First-principles data

At the r2SCAN level, the (010) surface of BiIn2GaS6 [P21/m] (5.7 Å film) shows a surface energy of 0.51 J m⁻².
At the r²SCAN with spin–orbit coupling level, MgZrRuSn [F-43m] shows a valence-band spin-splitting energy of 0.00 meV and a conduction-band spin splitting of 0.00 meV.
At the r²SCAN+rVV10 level, orthorhombic LuTeAt [Pmmn] shows a theoretical E_g of 1.58 eV.
According to HSE06, the carbon–fluorine complex (C_Si–F_i) in zinc-blende SiGe (ordered alloy phase) (remark: C_Si–F_i(+1) can rearrange into a lower defect; shallow levels aren't counted) has a max. stable charge state of 1 e.
According to r2SCAN, ScMg2Ni [I4/mmm] has an avg. Bader vol. (Sc) of 13.2 Å³, an avg. Bader vol. (Mg) of 15.8 Å³ and an avg. Bader vol. (Ni) of 30.2 Å³.
According to r²SCAN+rVV10, orthorhombic ZrWO5 [Pnma] has a magnetic moment of 0.00 Bohr magnetons per atom.
According to r²SCAN+U+rVV10, α-chromium(III) oxyhydroxide [R3m] has a ΔH_f of -1.91 eV per atom. As measured, Cr2O3(H2O) (phase not stated) has a formation enthalpy of -360 kcal/mol (298 K).
According to r²SCAN+U, monoclinic TlCoF5 [C2/c] has an avg. Bader vol. (Tl) of 14.7 Å³, an avg. Bader vol. (Co) of 9.2 Å³ and an avg. Bader vol. (F) of 15.2 Å³.